{"compound": "Pd2TeSeS2", "space_group": "Pc", "method": "PET-MAD-S 1.6 (machine-learned potential)", "volume of the conventional unit cell [Å³]": 276.5, "number of formula units Z": 2, "volume per atom [Å³]": 23.04}
{"compound": "Pd5Pb", "space_group": "C2/m", "method": "r2SCAN-L", "cell volume V [Å³]": 198.4, "number of formula units Z": 2, "volume per atom [Å³]": 16.53}
{"compound": "MnGaSi", "space_group": "Pnma", "method": "HSEsol", "cell volume V [Å³]": 140.1, "number of atoms in the cell": 12, "volume per atom [Å³]": 11.67}
{"compound": "rutile GeO2", "method": "hybrid DFT (HSE06)", "unit-cell volume [Å³]": 55.63, "number of atoms in the cell": 6}
{"compound": "Li3SrMnN3", "space_group": "R-3", "method": "DFT-PBE", "cell volume V (hexagonal axes, Z = 6) [Å³]": 563.5}
{"compound": "Ti2MnFe", "space_group": "P4/mmm", "method": "DFT (r2SCAN)", "remark": "doubtful", "volume of the conventional unit cell [Å³]": 53.04, "number of formula units Z": 1, "volume per atom [Å³]": 13.26}
{"compound": "AcMg2In2", "space_group": "I4/mmm", "method": "DFT (r2SCAN)", "conventional cell volume (Z = 2) [Å³]": 279.8}
{"compound": "Co3Cu3Sn2", "space_group": "R-3m", "method": "SevenNet-l3i5 (machine-learned potential)", "volume of the unit cell (hexagonal axes) [Å³]": 325.5, "number of atoms in the cell": 24}
{"compound": "Heusler Co2MnSi", "space_group": "Fm-3m", "method": "DFT (LDA)", "volume of the conventional unit cell [Å³]": 167.6, "number of formula units Z": 4}
{"compound": "KOs2O6", "space_group": "P-1", "method": "DFT (r2SCAN)", "volume of the unit cell [Å³]": 222.5, "number of formula units Z": 2}
{"compound": "SrMoO3", "space_group": "P63/mmc", "method": "DFT (r2SCAN)", "unit-cell volume (30 atoms) [Å³]": 385.2}
{"compound": "alpha-CsPbI3", "space_group": "Pm-3m", "method": "DFT-PBE", "unit cell volume (Z = 1) [Å³]": 262.0}